First-principles data

Br replacing Te in CaTe$_2$ (No. 205) was studied in HSE06, where its (+1/0) donor level above the valence band equals 0.99 eV, its (+1/0) donor level below the conduction band equals 1.60 eV, its (0/−1) acceptor level above the valence band equals 1.26 eV and its (0/−1) acceptor level below the conduction band equals 1.33 eV.